DFT results

[WC] iron tantalum oxide FeTaO4 (C2/m): total magnetic moment per atom = 0.83 Bohr magnetons per atom
[r2SCAN] Hg-Pb compound Hg3Pb4 (Cm): total magnetic moment per atom = 0.00 Bohr magnetons per atom
[HSE06+D3] FeB-type LaSi (Pnma): total magnetic moment per atom = 0.00 Bohr magnetons per atom
[r2SCAN] sodium bismuth niobium oxide Na2BiNbO6 (R3): total magnetic moment per atom = 0.00 Bohr magnetons per atom
[r2SCAN] calcium palladium selenide CaPd3Se4 (Pm-3n): total magnetic moment per atom = 0.00 Bohr magnetons per atom
[r2SCAN] Y-Hf-Co compound YHf2Co3 (P4/mmm): total magnetic moment per atom = 0.38 Bohr magnetons per atom
[r2SCAN] Sc-Ni-Ru compound Sc5NiRu4 (P4/mmm): total magnetic moment per atom = 0.00 Bohr magnetons per atom
[LDA] Hf-Ir-Co-Al compound HfIrCoAl (F-43m), (110) surface plane, 8.7 Å film: total magnetic moment per atom = 0.00 Bohr magnetons per atom
[r2SCAN] O'3-NaNiO2 (C2/m), (100) surface, 7.5 Å film: total magnetic moment per atom = 0.25 Bohr magnetons per atom
[r²SCAN+U] Rb3CaNi2F9 (P-3m1): total magnetic moment per atom = 0.00 Bohr magnetons per atom
[r²SCAN+rVV10] Pt-Zn-Al compound Pt4Zn3Al (I4/mmm): total magnetic moment per atom = 0.00 Bohr magnetons per atom
[LDA] barium chromium fluoride BaCrF6 (R-3m), at 8 GPa: total magnetic moment per atom = 0.25 Bohr magnetons per atom
[r2SCAN] Eu-Cd-Tl-Pb compound Eu4Cd2TlPb (P4/mmm): total magnetic moment per atom = 0.00 Bohr magnetons per atom
[PBEsol] lanthanum manganese zinc silicide La2Mn3ZnSi4 (P-4m2), spins ferromagnetic: total magnetic moment per atom = 0.65 Bohr magnetons per atom
[r²SCAN+rVV10] DyAl2PBr6 (Cm) (remark: 4f moments left out): total magnetic moment per atom = 0.00 Bohr magnetons per atom
[r2SCAN] lanthanum scandium germanide LaScGe (Pnma): total magnetic moment per atom = 0.61 Bohr magnetons per atom
[r2SCAN] V-Ag-Au compound VAgAu4 (Pmmm): total magnetic moment per atom = 0.00 Bohr magnetons per atom
[r2SCAN] Mn2N (Pnnm), +2% biaxial strain in the (001) plane, other dimensions held: total magnetic moment per atom = 1.73 Bohr magnetons per atom
[r²SCAN+rVV10] Th-Pt-Cd-Bi compound ThPt2CdBi2 (I-42d): total magnetic moment per atom = 0.00 Bohr magnetons per atom
[r²SCAN+rVV10] holmium cobalt gallium germanide HoCoGa3Ge (I4mm) (remark: 4f moments left out): total magnetic moment per atom = 0.00 Bohr magnetons per atom
[r2SCAN] Zr3Fe (Cmcm), (100) surface, 4.9 Å film: total magnetic moment per atom = 0.21 Bohr magnetons per atom
[r2SCAN] zirconium platinum carbide Zr4PtC3 (P63/mmc): total magnetic moment per atom = 0.00 Bohr magnetons per atom
[rVV10] hafnium zirconium vanadium sulfide HfZrVS6 (P312), nanosheet, 2 layers: total magnetic moment per atom = 0.11 Bohr magnetons per atom
[r2SCAN] Ba2InSn (P21/m): total magnetic moment per atom = 0.00 Bohr magnetons per atom